Computed values

We ran r2SCAN meta-GGA on AuPdCa2 [Fm-3m] and found that its PDOS(EF) of calcium 3d orbitals per eV per atom of Ca is 0.55, its PDOS(EF) of palladium 4d orbitals per eV per atom of Pd is 0.085 and its PDOS(EF) of gold 5d orbitals per eV per atom of Au is 0.034.

We ran r2SCAN meta-GGA on GaAgY [P-6m2] and found that its PDOS(EF) of yttrium 4d orbitals per eV per atom of Y is 0.60, its PDOS(EF) of silver 4d orbitals per eV per atom of Ag is 0.037, its PDOS(EF) of gallium 4s orbitals per eV per atom of Ga is 0.014 and its PDOS(EF) of gallium 4p orbitals per eV per atom of Ga is 0.18.

We ran r2SCAN meta-GGA on ZnPd3Sr3 [C2/m] and found that its PDOS(EF) of strontium 4d orbitals per eV per atom of Sr is 0.35, its PDOS(EF) of palladium 4d orbitals per eV per atom of Pd is 0.094 and its PDOS(EF) of zinc 3d orbitals per eV per atom of Zn is 0.005.

When AuMg2Ge [Pmmn] is calculated with r2SCAN meta-GGA, the PDOS(EF) of gold 5d orbitals per eV per atom of Au is 0.046, the PDOS(EF) of germanium 4s orbitals per eV per atom of Ge is 0.054 and the PDOS(EF) of germanium 4p orbitals per eV per atom of Ge is 0.33.

When Pt6Pd5Nb [Immm] is calculated with r2SCAN meta-GGA, the PDOS(EF) of niobium 4d orbitals per eV per atom of Nb is 0.58, the PDOS(EF) of palladium 4d orbitals per eV per atom of Pd is 1.06 and the PDOS(EF) of platinum 5d orbitals per eV per atom of Pt is 1.06.

When A15 PbNb3 is calculated with r2SCAN meta-GGA, the PDOS(EF) of niobium 4d orbitals per eV per atom of Nb is 1.68, the PDOS(EF) of lead 6s orbitals per eV per atom of Pb is 0.031 and the PDOS(EF) of lead 6p orbitals per eV per atom of Pb is 0.40.

When Ga3InSr4 [Pmm2] is calculated with r2SCAN meta-GGA, the PDOS(EF) of strontium 4d orbitals per eV per atom of Sr is 0.54, the PDOS(EF) of indium 5s orbitals per eV per atom of In is 0.018, the PDOS(EF) of indium 5p orbitals per eV per atom of In is 0.80, the PDOS(EF) of gallium 4s orbitals per eV per atom of Ga is 0.015 and the PDOS(EF) of gallium 4p orbitals per eV per atom of Ga is 0.81.

We ran r2SCAN+rVV10 on Bi2SnIn2Ba [Pmc2_1] and found that its PDOS(EF) of bismuth 6p orbitals per eV per atom of Bi is 0.23.

When Cr3W2Ge [R-3m] is calculated with r2SCAN meta-GGA, the PDOS(EF) of tungsten 5d orbitals per eV per atom of W is 0.78, the PDOS(EF) of chromium 3d orbitals per eV per atom of Cr is 0.96, the PDOS(EF) of germanium 4s orbitals per eV per atom of Ge is 0.026 and the PDOS(EF) of germanium 4p orbitals per eV per atom of Ge is 0.11.

We ran r2SCAN meta-GGA on Rh3FeLa2As4 [P-4m2] and found that its PDOS(EF) of lanthanum 5d orbitals per eV per atom of La is 0.39, its PDOS(EF) of lanthanum 4f orbitals per eV per atom of La is 0.066, its PDOS(EF) of iron 3d orbitals per eV per atom of Fe is 0.88, its PDOS(EF) of rhodium 4d orbitals per eV per atom of Rh is 0.40, its PDOS(EF) of arsenic 4s orbitals per eV per atom of As is 0.034 and its PDOS(EF) of arsenic 4p orbitals per eV per atom of As is 0.20.

When AgPt4Sr2Si3 [P-4m2] is calculated with r2SCAN meta-GGA, the PDOS(EF) of strontium 4d orbitals per eV per atom of Sr is 0.41, the PDOS(EF) of platinum 5d orbitals per eV per atom of Pt is 0.33, the PDOS(EF) of silver 4d orbitals per eV per atom of Ag is 0.086 and the PDOS(EF) of silicon 3p orbitals per eV per atom of Si is 0.56.

When Au2PtLa5 [Pbam] is calculated with r2SCAN meta-GGA, the PDOS(EF) of lanthanum 5d orbitals per eV per atom of La is 1.34, the PDOS(EF) of lanthanum 4f orbitals per eV per atom of La is 0.15, the PDOS(EF) of platinum 5d orbitals per eV per atom of Pt is 0.13 and the PDOS(EF) of gold 5d orbitals per eV per atom of Au is 0.085.

When RuCoLa4 [P2_1/c] is calculated with r2SCAN meta-GGA, the PDOS(EF) of lanthanum 5d orbitals per eV per atom of La is 0.65, the PDOS(EF) of lanthanum 4f orbitals per eV per atom of La is 0.058, the PDOS(EF) of cobalt 3d orbitals per eV per atom of Co is 0.24 and the PDOS(EF) of ruthenium 4d orbitals per eV per atom of Ru is 0.16.

We ran r2SCAN meta-GGA on GaTi2N [R3m] and found that its PDOS(EF) of titanium 3d orbitals per eV per atom of Ti is 0.72, its PDOS(EF) of gallium 4s orbitals per eV per atom of Ga is 0.014, its PDOS(EF) of gallium 4p orbitals per eV per atom of Ga is 0.14 and its PDOS(EF) of nitrogen 2p orbitals per eV per atom of N is 0.032.

When AuAg8Pt2 [C2/m] is calculated with r2SCAN meta-GGA, the PDOS(EF) of platinum 5d orbitals per eV per atom of Pt is 0.44, the PDOS(EF) of silver 4d orbitals per eV per atom of Ag is 0.050 and the PDOS(EF) of gold 5d orbitals per eV per atom of Au is 0.053.

When La5Rh2Ag2 [Cmce] is calculated with r2SCAN meta-GGA, the PDOS(EF) of lanthanum 5d orbitals per eV per atom of La is 1.30, the PDOS(EF) of lanthanum 4f orbitals per eV per atom of La is 0.12, the PDOS(EF) of rhodium 4d orbitals per eV per atom of Rh is 0.25 and the PDOS(EF) of silver 4d orbitals per eV per atom of Ag is 0.066.